Computed values

Task: estimate the r2SCAN with HSE06 band edges result for Na_{Ga} in β-gallium oxide (Wyckoff position 4i (0.34, 0, 0.19)) (remark: further charges may be stable).
Answer: zero phonon line (electron capture at charge -1) 2.27 eV, relaxation energy (electron capture at charge -1) 1.08 eV, mean phonon energy (electron capture at charge -1) 55 meV, lower bound on the Huang Rhys factor (electron capture at charge -1) 19.6, classical barrier to nonradiative capture (electron capture at charge -1) 0.33 eV and emission peak if radiative (electron capture at charge -1) 1.19 eV

Task: estimate the r2SCAN result for Ca2 La1 O6 Pt1 (P2₁/c).
Answer: log moment slope with log volume 0.09

Q: What does r2SCAN give for cubic double perovskite SFMO?
A: The calculated whole band gap of the insulating spin is 1.94 eV.

Q: What does r2SCAN+rVV10 with HSE06 band edges give for rhombohedral AlF₃ (101̄1) covered by hexagonal LiNbO₂ (0001)?
A: The valence offset (film less substrate) is 9.36 eV and the conduction offset (film less substrate) is 0.977 eV.

Task: estimate the r2SCAN result for Al1 Co2 Nb2 Sb1 (I4̄2d).
Answer: distance to the next valence band 0.00 eV

Q: What does r2SCAN + spin-orbit coupling give for Al6 O12 Po1 Sr4 (I4̄3m)?
A: The valence spin splitting is 0.00 meV and the conduction spin splitting is 0.00 meV.

Task: estimate the r2SCAN result for Ga1 P1 Ti4 (P4/mcc).
Answer: bulk modulus 143 GPa

Q: What does r2SCAN give for Ba2 O6 Pr1 Sb1 (R3̄) (remark: without LO-TO splitting)?
A: The top optical phonon is 736 cm⁻¹.

Task: estimate the r2SCAN + spin-orbit coupling result for p-type conduction in Be1 Mg1 P4 Si2 (I4̄).
Answer: highest power factor over relaxation time (300 K) 25 ×10¹⁰ W/(m K² s), highest power factor over relaxation time (600 K) 69 ×10¹⁰ W/(m K² s) and highest power factor over relaxation time (900 K) 100 ×10¹⁰ W/(m K² s)

Q: What does r2SCAN+rVV10 with HSE06 band edges give for rhombohedral KYS₂ (101̄4) covered by tetragonal BaTiO₃ (210)?
A: The valence offset (film less substrate) is -0.908 eV and the conduction offset (film less substrate) is -0.875 eV.

Task: estimate the r2SCAN result for Ca2 Ga6 Y1 (P6/mmm).
Answer: states at the Fermi level per eV per atom of its element (Ca 3d) 0.29, states at the Fermi level per eV per atom of its element (Y 4d) 0.69, states at the Fermi level per eV per atom of its element (Ga 4s) 0.005 and states at the Fermi level per eV per atom of its element (Ga 4p) 0.26

Q: What does r2SCAN give for Al5 Ga1 Pd6 (Immm)?
A: The electrons per atom (filled shells, Pd 4d) is 9.4, the band centre from the Fermi level (filled shells, Pd 4d) is -4.08 eV, the electrons per atom (filled shells, Ga 4s) is 1.0, the band centre from the Fermi level (filled shells, Ga 4s) is -7.95 eV, the electrons per atom (filled shells, Ga 4p) is 2.2 and the band centre from the Fermi level (filled shells, Ga 4p) is -4.30 eV.

Task: estimate the PBEsol result for L21 YbAu₂In.
Answer: bulk modulus 91 GPa

Q: What does dielectric-dependent PBE0 give for 4H-SiC with an a-Y₂Zn₂O₅ overlayer (remark: a learned potential made the glass)?
A: The calculated insulator gap is 4.536 eV.

Q: What does r2SCAN give for Al6 Ga1 Zn5 (C2/m)?
A: The width of hyperbolic range is 0.00 eV and the mean interband ε2 from 800 to 2500 nm is 38.

Q: What does r2SCAN give for Au1 La1 Pd1 (P6̄2m)?
A: The plasma frequency is 3.25 eV, the rms Fermi velocity is 4.30 ×10⁵ m/s, the resistivity times mean free path is 21.8 ×10⁻¹⁶ Ω m², the lowest plasma frequency is 3.19 eV, the highest plasma frequency is 3.29 eV and the resistivity times mean free path along best axis is 19.9 ×10⁻¹⁶ Ω m².

Task: estimate the r2SCAN result for Fe1 Ni4 Pt7 (P1̄).
Answer: states at the Fermi level per eV per atom of its element (Fe 3d) 0.49, states at the Fermi level per eV per atom of its element (Ni 3d) 1.10 and states at the Fermi level per eV per atom of its element (Pt 5d) 0.56

Task: estimate the r2SCAN result for Ti2Nb2Co (I4/mmm).
Answer: log moment slope with log volume 2.25 and hydrostatic bulk modulus 148 GPa

Q: What does r2SCAN give for Hf1 Ir2 Zr1 (Cmcm)?
A: The quadrupole coupling size (Zr) is 14.1 MHz and the highest NQR line (Zr) is 4.12 MHz.

Q: What does r2SCAN give for Nb5Pt (Cmmm)?
A: The states at Fermi level with spin-orbit coupling is 0.74 per eV per atom and the cohesive energy with spin-orbit coupling is 6.42 eV/atom.

Q: What does r2SCAN give for Ag1 Al2 Au3 (C2/m)?
A: The field gradient Vzz (Ag) is -4.57 ×10²¹ V/m².

Task: estimate the r2SCAN + spin-orbit coupling result for K3NaOsO6 (R-3c).
Answer: valence spin splitting 0.00 meV, valence spin splitting coefficient α 0.00 eV Å, conduction spin splitting 0.00 meV and conduction spin splitting coefficient α 0.00 eV Å

Q: What does r2SCAN give for Ge2 La6 S14 Zn1 (P3)?
A: The bulk modulus is 63 GPa.

Task: estimate the r2SCAN+rVV10 result for Au1 Bi2 La1 (I4/mmm).
Answer: mean Bader charge (La) 1.51 e, mean Bader charge (Au) -0.71 e and mean Bader charge (Bi) -0.40 e

Q: What does r2SCAN give for Ba2Se7O16 (P1)?
A: The shear modulus is 10 GPa and the Young's modulus is 23 GPa.

Q: What does HSE06 give for As1 Er1 Pd1 (Pnma) (remark: 4f levels left out)?
A: The calculated band gap is 0.00 eV.

Task: estimate the r2SCAN+U result for Nb1 O4 Ti1 (C2/m).
Answer: electron density of states mass 2.5 m_e, effective density of conduction states at 300 K 9.9e+19 per cm³, distance to the next conduction band of its spin 0.14 eV, hole mass 5.9 m_e, hole density of states mass 7.5 m_e and effective density of valence states at 300 K 5.1e+20 per cm³

Task: estimate the r2SCAN result for Pd2PoO4 (I41/a).
Answer: nearest neighbours (Pd–O) 2.03 Å and nearest neighbours (Po–O) 2.35 Å

Q: What does r2SCAN give for Ni2 Te1 Y2 (P6̄m2)?
A: The shear modulus is 30.7 GPa, the Young's modulus is 81.9 GPa, the Poisson ratio is 0.34, the density is 6.33 g/cm³, the hydrostatic bulk modulus is 82.7 GPa and the universal anisotropy index is 0.15.

Task: estimate the SevenNet-0+D3(BJ) (machine-learned potential) result for C₄H₁₁NO₂Te (Pmn2₁) (remark: doubtful: it relaxed to a cell whose proportions differ from the given one's by over 8%).
Answer: energy of formation -0.30 eV per atom

Task: estimate the r2SCAN result for NbP (niobium phosphide) (I4₁md) (at a temperature of 600 K) (remark: metallic, and in good metals electrons carry most of the heat; the lattice part leaves out scattering by electrons, so may be too high).
Answer: lattice thermal conductivity (a) 26 W/(m K), lattice thermal conductivity (b) 26 W/(m K) and lattice thermal conductivity (c) 18 W/(m K)

Task: estimate the r2SCAN with HSE06's shift result for amorphous Al₂₄.₁Hf₁₀.₁Ba₄.₇O₆₁.₁ (remark: a learned potential made the glass).
Answer: calculated Tauc gap 5.767 eV and refractive index at 633 nm 1.803